Simulation summary

| crystal | space group | theory | result |
|---|---|---|---|
| FrPbAs | R3m | r2SCAN+rVV10 | occupied As 4p band centre relative to the VBM -1.98 eV |
| TlLiRbCl3 | #11 | r2SCAN+rVV10 | occupied Cl 3p band centre relative to the VBM -1.72 eV |
| CoGa2S4 | I-42m | r²SCAN | occupied S 3p band centre relative to the VBM -2.93 eV |
| SnAgLiCl6 | #163 | r²SCAN | occupied Cl 3p band centre relative to the VBM -2.31 eV |
| Ga2BaSe4 | #97 | r2SCAN+rVV10 | occupied Se 4p band centre relative to the VBM -1.69 eV |
| BePbKBr5 | #15 | r2SCAN+rVV10 | occupied Br 4p band centre relative to the VBM -1.86 eV |
| BiLaLiH | #129 | r²SCAN | occupied Bi 6p band centre relative to the VBM -2.17 eV; 1s-projected electron count per H site in the occupied bands 1.1; occupied H 1s band centre relative to the VBM -4.71 eV |
| GaAuTe2 | #1 | r2SCAN+rVV10 | occupied Te 5s band centre relative to the VBM -11.06 eV; 5p-projected electron count per Te site in the occupied bands 4.3; occupied Te 5p band centre relative to the VBM -2.63 eV |
| AlAgCs2As2 | #72 | r2SCAN+rVV10 | occupied As 4s band centre relative to the VBM -10.16 eV; 4p-projected electron count per As site in the occupied bands 4.3; occupied As 4p band centre relative to the VBM -2.07 eV |
| CsLiPuTe3 | Cmcm | r2SCAN+rVV10 | occupied Te 5s band centre relative to the VBM -9.94 eV; 5p-projected electron count per Te site in the occupied bands 4.6; occupied Te 5p band centre relative to the VBM -1.40 eV |
| GaK3Sb2 | #72 | r2SCAN+rVV10 | occupied Sb 5s band centre relative to the VBM -8.16 eV; 5p-projected electron count per Sb site in the occupied bands 4.2; occupied Sb 5p band centre relative to the VBM -1.17 eV |
| Hg2GeS4 | I-42m | r2SCAN+rVV10 | occupied S 3p band centre relative to the VBM -2.31 eV |
| NpFrTe2 | #194 | r2SCAN+rVV10 | occupied Te 5p band centre relative to the VBM -2.30 eV |